First-principles data

Within r2SCAN+rVV10, LiH$_{2}$SeI (space group #51) is found to have an E above hull of 22 meV/atom, a crystal binding energy relative to isolated atoms of 2.62 eV per atom, a mass per unit volume of 3.44 g/cm3 and a SOC-corrected formation energy of -0.525 eV per atom.
amorphous Al58La29Ta13 oxide was studied in r2SCAN meta-GGA (remark: a learned potential made the glass), where its static relative permittivity ε$_{r}$ equals 15.380.
Co4InO8 (space group Cm) was studied in r2SCAN+U, where its E above hull equals 110 meV/atom and its mass per unit volume equals 5.82 g/cm3.
Within r2SCAN+rVV10, Rb$_{5}$PaSe$_{5}$ (space group #12) is found to have a per-atom electron population of the occupied Rb(4p) states of 6.0, a VBM-referenced center of mass of the occupied Rb 4p partial DOS of -10.58 eV, a per-atom electron population of the occupied Pa(6d) states of 2.7, a per-atom electron population of the occupied Pa(5f) states of 1.7, a VBM-referenced center of mass of the occupied Pa 5f partial DOS of -0.70 eV and a per-atom electron population of the occupied Se(4p) states of 4.9.
Within r2SCAN+U, Sr$_{2}$MnScO$_{6}$ (space group #225) is found to have a per-atom electron population of the occupied Mn(3d) states of 4.8, a centre of gravity of the occupied Mn 3d states with respect to the Fermi energy of -3.54 eV, a per-atom electron population of the occupied Sc(3d) states of 1.3, a centre of gravity of the occupied Sc 3d states with respect to the Fermi energy of -2.66 eV, a per-atom electron population of the occupied O(2p) states of 5.0 and a centre of gravity of the occupied O 2p states with respect to the Fermi energy of -2.03 eV.
Within r2SCAN+U, LiFe$_{3}$Pt$_{2}$O$_{9}$ (space group #193) is found to have a rigidity modulus of 75 GPa and an elastic modulus of 199 GPa.
Sn at the Ga position ($\mathrm{Sn_{Ga}}$) in monoclinic gallium sesquisulfide (space group #9) (at (0, 0.07, 0), Wyckoff 4a) was studied in r2SCAN with HSE06 band edges, where its luminescence band width at 300 K for capture of a hole by the defect with charge 0 equals 0.48 eV.
Within HSE06 + SOC, ordered InSe$_{0.5}$S$_{0.5}$ (space group #156) is found to have an intrinsic thermopower at 600 K of -451 μV K⁻¹ and an intrinsic thermopower at 900 K of -323 μV K⁻¹.
Within r2SCAN meta-GGA, CaYZn$_{3}$ (space group #63) is found to have a L* (CIELAB colour) of 86, an a* value of -2, a CIELAB b* of 13 and a chroma (C*$_{ab}$) of 13.
Y$_{2}$Ir$_{4}$AlGe$_{3}$ (space group #115) was studied in r2SCAN meta-GGA, where its imaginary part of the dielectric constant due to interband transitions at 0.5 eV equals 45, its imaginary part of the dielectric constant due to interband transitions at 0.75 eV equals 40, its imaginary part of the dielectric constant due to interband transitions at 1 eV equals 36, its imaginary part of the dielectric constant due to interband transitions at 1.25 eV equals 18, its imaginary part of the dielectric constant due to interband transitions at 1.5 eV equals 20 and its imaginary part of the dielectric constant due to interband transitions at 2 eV equals 15.
Within r2SCAN meta-GGA, K$_{2}$ZnSnO$_{4}$ (space group #82) is found to have a hole effective mass in the ab plane of 2.9 mₑ and a c-axis hole mass m$_{h}$,c of 1.2 mₑ.
Al$_{11}$O$_{15}$N (space group #1) (T = 300 K) was studied in r2SCAN meta-GGA, where its cubic anharmonic force as a percentage of the harmonic force at classical thermal displacements equals 12, its % of heat-carrying phonon scattering from 4ph processes equals 2 and its tunnelling contribution as a percentage of thermal conductivity equals 3.
Within r2SCAN meta-GGA, PdAu$_{2}$Ga$_{4}$ (space group #12) is found to have an imaginary part of the dielectric constant due to interband transitions at 0.5 eV of 53, an imaginary part of the dielectric constant due to interband transitions at 0.75 eV of 59, an imaginary part of the dielectric constant due to interband transitions at 1 eV of 53, an imaginary part of the dielectric constant due to interband transitions at 1.25 eV of 39, an imaginary part of the dielectric constant due to interband transitions at 1.5 eV of 29 and an imaginary part of the dielectric constant due to interband transitions at 2 eV of 23.
SrLaMgNbO$_{6}$ (space group #82) was studied in r2SCAN meta-GGA, where its ordinary refractive index equals 2.083 and its n (E ∥ c) equals 2.126.
Ba$_{2}$Mg$_{2}$Sb$_{2}$O (space group #194) was studied in r2SCAN+rVV10, where its conduction-band density-of-states effective mass equals 0.88 mₑ, its conduction-band effective DOS at 300 K equals 2.1e+19 cm^-3, its energy of the next conduction band above the lowest one equals 0.13 eV, its hole effective mass m$_{h}$* equals 0.56 mₑ, its density-of-states mass m$_{d}$* for holes equals 0.93 mₑ and its VB effective density of states at 300 K equals 2.3e+19 cm^-3.
Within r2SCAN meta-GGA, BaTaO$_{3}$ (space group #221) is found to have a wavelength of the dip in R(λ) of 440 nm and a reflectance at the dip of 1 %.
La2Cu3ZnAl4 (space group P-4m2) was studied in r2SCAN meta-GGA, where its magnitude of C$_{Q}$(Zn) equals 11.6 MHz and its highest pure quadrupole resonance frequency of zinc equals 3.47 MHz.
Within r2SCAN meta-GGA, LiInSiF6 (space group P312) is found to have a volume of 14.4 Å3/atom.
Li at the Hg position ($\mathrm{Li_{Hg}}$) in ordered Hg$_{0.25}$Cd$_{0.75}$Te (space group #121) was studied in r2SCAN+rVV10 with HSE06 band edges, where its acceptor ionization energy (0/-) equals 0.04 eV and its E$_{c}$ − ε(0/-) equals 1.11 eV.
Sr$_{2}$Bi (space group #139) was studied in r2SCAN+rVV10, where its Sr–Bi nearest-neighbor distance equals 3.37 angstrom.
Ba$_{2}$OsRhO$_{6}$ (space group #148) was studied in MACE-MPA-0 (machine-learned potential), where its C$_{11}$ equals 18.68 GPa, its C$_{12}$ equals 242.0 GPa, its C$_{13}$ equals 82.27 GPa, its C$_{33}$ equals 175.2 GPa, its C$_{44}$ equals 14.19 GPa and its maximum phonon frequency at Γ (simulation cell) equals 518.6 cm-1.
Within r2SCAN+U+rVV10 shifted to the HSE06 gap, NiMn$_{2}$O$_{8}$ (space group #147) is found to have a calculated absorption onset relative to the band gap of 0.18 eV, an α at 589 nm (direct transitions only) of 0.00 per μm and an ideal solar conversion efficiency of a 0.5 micron thick PV cell without phonon-assisted absorption of 13.0 %.
NaAl(PO$_{4}$)F (space group #15) (T = 300 K) was studied in r2SCAN meta-GGA, where its frequency at which the normalised accumulated lattice thermal conductivity for 100 nm crystallites reaches 50% equals 155 cm-1 and its frequency at which the normalised accumulated lattice thermal conductivity for 100 nm crystallites reaches 90% equals 449 cm-1.
YNi$_{2}$RhB (space group #123) was studied in r2SCAN meta-GGA, where its calculated bandgap equals 0.00 eV.
Within r2SCAN+rVV10, F-43m InSb(110) on I4/mmm Sr4P2O(001) is found to have a work per unit area to separate the interface into two free surfaces of 0.506 J m⁻², a shortest interatomic distance across the interface of 2.79 angstrom and an interface dipole potential step ΔV of 1.63 eV.
Within DFT-LDA, LaAg$_{2}$Al$_{2}$ (space group #139) (under biaxial strain of -0.75% in the (110) plane) is found to have an electronic density of states near the Fermi level (within about 0.2 eV) of 0.614 states/eV per atom, an E$_{strain}$ of 0.819 meV/atom and a mean in-plane stress σ$_{∥}$ (positive = tensile) of -0.878 GPa.
La$_{6}$Bi$_{5}$Se (space group #12) was studied in r2SCAN+rVV10, where its per-atom electron population of the occupied La(5d) states equals 2.0, its per-atom electron population of the occupied La(4f) states equals 0.2, its centre of gravity of the occupied La 4f states with respect to the Fermi energy equals -1.72 eV, its per-atom electron population of the occupied Bi(6s) states equals 1.6, its centre of gravity of the occupied Bi 6s states with respect to the Fermi energy equals -10.69 eV and its per-atom electron population of the occupied Bi(6p) states equals 3.7.
A sheet of CoAsO4 (space group C2/m) (4 layers) was studied in rVV10, where its cleavage energy E$_{cl}$ equals 0.43 J m⁻².
Within r2SCAN meta-GGA, La$_{2}$Ir$_{4}$AgGe$_{3}$ (space group #115) is found to have an Ir–Ge nearest-neighbor distance of 2.44 angstrom, an Ir–Ag nearest-neighbor distance of 2.64 angstrom and a La–Ir nearest-neighbor distance of 3.17 angstrom.
Within r2SCAN meta-GGA, Zr$_{2}$AuC (space group #63) (remark: metallic, and in good metals electrons carry most of the heat) is found to have a B/G ratio of 2.83, a longitudinal wave speed c$_{L}$ of 4.99 km/s, a transverse acoustic velocity of 2.45 km/s, a mean sound velocity v$_{m}$ of 2.75 km/s, a Debye characteristic temperature of 320 K and a minimum lattice thermal conductivity κ$_{min}$ of 0.84 W m-1 K-1.
Within PET-OMAD-S+D3(BJ) (machine-learned potential), ordered Cd$_{0.4}$Zn$_{0.6}$S$_{0.2}$Te$_{0.8}$ (space group #160) is found to have a lowest Γ-point phonon frequency excluding acoustic modes (imaginary reported as negative) of 11.11 cm-1.
Cs$_{3}$(B$_{12}$H$_{12}$)At (space group #166) was studied in r2SCAN shifted to the HSE06 gap, where its direct-transition absorption onset at α = 1 × 10⁴ cm⁻¹ equals 5.23 eV, its calculated absorption onset relative to the band gap equals 0.08 eV, its direct-transition absorption onset at α = 10 × 10⁴ cm⁻¹ equals 5.98 eV, its α at 589 nm (direct transitions only) equals 0.00 per μm and its ideal solar conversion efficiency of a 0.5 micron thick PV cell without phonon-assisted absorption equals 0.0 %.